{"compound": "monoclinic cerium yttrium scandium phosphide Ce2YSc3P6", "space_group": "C2/m", "method": "r2SCAN", "formation energy [eV per atom]": -1.71}
{"compound": "triclinic BrDyMoO4", "space_group": "P-1", "method": "r2SCAN", "bulk modulus [GPa]": 39}
{"compound": "cubic ordered Hg0.25Mg0.75Se", "space_group": "P-43m", "method": "PET-OMat-S (machine-learned potential)", "lowest optical phonon at the zone centre (negative if imaginary) [cm⁻¹]": 39.24}
{"compound": "tetragonal W-Zn-Al compound WZnAl2", "space_group": "I-4m2", "method": "LDA+SOC", "lowest optical phonon at the zone centre (negative if imaginary) [cm⁻¹]": 136.1}
{"compound": "orthorhombic La-Pd-Au compound LaPd2Au3", "space_group": "Imm2", "method": "r2SCAN", "field gradient's asymmetry (La)": 0.31, "field gradient Vzz (Pd) [×10²¹ V/m²]": -10.9, "field gradient's asymmetry (Pd)": 0.03}
{"compound": "P-4m2 AlInP2(001) [zincblende (100)] on F-43m CuBr(100), fit 2", "method": "r²SCAN+rVV10", "remark": "this method missed its lab check", "valence offset (film less substrate) [eV]": -0.87, "conduction offset (film less substrate) [eV]": 0.07}
{"compound": "(1 1 0) rock-salt HgTe surface", "space_group": "Fm-3m", "system": "outermost layer HgTe, subsurface HgTe", "method": "r²SCAN+rVV10", "tensile surface stress averaged over directions [N/m]": 0.6}
{"compound": "WSi2 on Si(110), with segregated Te", "method": "r2SCAN", "interface energy [J/m²]": 1.79}
{"compound": "tetragonal Sr-La-Cu compound SrLa2Cu", "space_group": "P4mm", "method": "SG4", "volume [Å³ per atom]": 31.2}
{"compound": "Fe4PdPt3", "space_group": "Pmmm", "method": "r2SCAN", "elastic constant (C11) [GPa]": 301, "elastic constant (C12) [GPa]": 164, "elastic constant (C13) [GPa]": 164, "elastic constant (C22) [GPa]": 270, "elastic constant (C23) [GPa]": 184, "elastic constant (C33) [GPa]": 269}
{"compound": "orthorhombic AlGa2N2P", "space_group": "Imm2", "method": "r2SCAN", "formation energy [eV per atom]": -0.60}
{"compound": "tetragonal scandium nickel copper silicide Sc2Ni3CuSi4", "space_group": "P-4m2", "method": "r2SCAN", "interband ε2 (3 eV)": 14, "interband ε2 (5 eV)": 7.6}